DFT results

crystal	symmetry	system	theory	remark	surface energy [J/m2]
Mg4ZnSe5	R3m	(11-20) surface, ending in Mg4ZnSe5 over Mg4ZnSe5	r²SCAN+rVV10	-	0.6
SnInAgSe4(110) slab	I-4	-	r²SCAN+rVV10	-	0.6
WSb2O6(100) slab	P-1	outermost layer Sb, subsurface O and O	r²SCAN	-	0.4
AlInS3(10-10) slab	P61	-	r²SCAN	-	0.5
vanadium monoxide(121) slab	Pmmn	outermost layer VO, subsurface VO	r²SCAN+U	-	2.0
NbNa2Se3(131) slab	C2/m	-	r²SCAN+rVV10	-	0.5
Ni5CaSi2(001) slab	Immm	NSP calculation	r²SCAN	-	1.8
BiSb7Te12	C2/m	(001) surface, ending in 8 Te over BiSb7	r²SCAN+rVV10	-	0.2
zircon-type erbium orthovanadate(101) slab	-	outermost layer Er, subsurface 2 O	r²SCAN	-	1.1
Fe5BeB2	I4/mcm	(001) surface	r²SCAN	-	2.8
ordered Hf0.75Zr0.25O2(111) slab	P2	-	r²SCAN	-	1.5
Hf5Sb3(0001) slab	P63/mcm	-	r²SCAN	-	1.1
ScAsO3	R3m	(12-32) surface	r²SCAN	-	0.9
Cs2Po5(001) slab	C2/m	5.3-Å-thick slab	r²SCAN	-	0.2
Zn4B6O12Se(211) slab	I-43m	-	r²SCAN	-	1.2
Ca2Ir2Si	C2/c	(001) surface, ending in half a plane of Si over Ca	r²SCAN	-	1.4
Pt8Na2P(151) slab	Amm2	-	r²SCAN	-	1.3
Ca2O2Cl2(0001) slab	P-3m1	-	r²SCAN+rVV10	-	0.1
WTeSe(10-15) slab	P63mc	-	r²SCAN+rVV10	may be polar	0.8
CoIr3(11-20) slab	P-6m2	4.0-Å-thick slab	optB88-vdW	doubtful: it includes the strain energy of another functional's geometry	3.4
strontium zinc oxide(10-10) slab	P3121	-	r²SCAN	-	1.1
orthorhombic barium disilicide(010) slab	Pnma	-	r²SCAN	-	0.5
Ti3GeN(130) slab	Cmcm	-	r²SCAN	-	1.7
Sn2HgBeAs4(105) slab	I-42m	-	r²SCAN+rVV10	-	0.8